DFT results

compound	space group	case	method	remark	result
monoclinic V$_2$ScO$_6$	Cm	-	r2SCAN+U	-	mean-field ordering temperature 80 K; Θ$_{CW}$ -76 K; magnon band width 42 meV; maximum magnon velocity 22 km s⁻¹
tetragonal AlInCu$_2$Se$_4$	I-4	-	PBEsol	-	B$_0$ 67 GPa
FeRhF6	R-3	at 600 K	r2SCAN+U	-	cubic-to-harmonic force ratio in percent at classical thermal displacements 25; percentage contribution of four-phonon processes to the scattering of heat-carrying phonons 14; wave-like tunneling share of κ$_L$ in percent 8
tetragonal SrGe$_2$P$_2$	P4$_2$mc	substitutional Si on the P site	r2SCAN with HSE06 band edges	-	transition level ε(0/1-) measured from the VBM 0.35 eV; transition level ε(0/1-) measured down from the CBM 0.77 eV
monoclinic Al$_5$Zn$_2$Sc$_4$	P2/m	-	r2SCAN	-	interband ε$_2$ at 3 eV 12; interband ε$_2$ at 5 eV 10
trigonal CdMgSe$_2$	P3m1	-	r2SCAN+rVV10	-	calculated electronic band gap E$_g$ in the nonpolar reference state 0.77 eV
triclinic C$_{18}$H$_{32}$CuN$_2$O$_8$P$_2$	P-1	-	r2SCAN+rVV10	-	energy above the convex hull 127 meV atom⁻¹; E$_{coh}$ per atom 4.55 eV per atom; ρ 1.61 g/cm3
Ca2Pt2Zn	C2/c	-	r2SCAN	-	N(E$_F$) including spin-orbit coupling 0.33 per eV per atom; E$_{coh}$ (SOC) 4.10 eV per atom
orthorhombic zinc monoantimonide	-	-	BLYP	-	elastic modulus C$_{33}$ 65.2 GPa; elastic modulus C$_{44}$ 19.4 GPa; elastic modulus C$_{66}$ 24.5 GPa
monoclinic PdNi$_3$Zr$_2$HfAs$_4$	Pm	-	r2SCAN with spin–orbit coupling	The undoped crystal's own electrons and holes change the coefficient by 10 μV/K or more up to 10²¹ per cm³ at 300 K, up to 10²¹ at 600 K and up to 10²¹ at 900 K, and the second set's often at heavier doping and lower temperature too. Those values, of which some even have their sign reversed, hang on the overlap, and on giving electrons and holes the same relaxation time. r2SCAN can close a real gap. HSE06 gives these bands no gap	intrinsic carrier concentration at 300 K 3.6e+20 per cm³; intrinsic carrier concentration at 600 K 4.9e+20 per cm³; intrinsic carrier concentration at 900 K 7.1e+20 per cm³
monoclinic FeSc	C2/m	-	r2SCAN	-	E$_f$ -0.09 eV per atom
tetragonal AlV$_3$	P4/mmm	biaxially strained by -2.4% in the (100) plane	MACE-MPA-0 (machine-learned potential)	-	softest optical mode frequency at q = 0 (negative if unstable) 144.1 cm-1
MnFeAlB2	Amm2	-	r2SCAN	-	C11 357 GPa; C12 77.3 GPa; C13 101 GPa; C22 406 GPa; C23 134 GPa; C33 362 GPa
orthorhombic InSr	Pmma	-	r2SCAN	-	d$_{NN}$(Sr–In) 3.44 angstrom
monoclinic Zr$_2$FeS$_4$	Cm	-	r2SCAN with spin–orbit coupling	-	orbital magnetic moment of iron with spins along [0.45 −0.02 1] 0.047 μB; orbital magnetic moment of iron with spins along [−0.51 0.15 1] 0.048 μB
rhombohedral BiTl$_2$RbBr$_6$	R3	-	r2SCAN shifted to the HSE06 gap with spin–orbit coupling	-	long-wavelength refractive index 2.07; high-frequency dielectric constant 4.27; refractive index at a wavelength of 589 nm 2.20; Δn (long-wavelength limit) 0.035; birefringence at 589 nm 0.040; Abbe number V$_d$ 8.8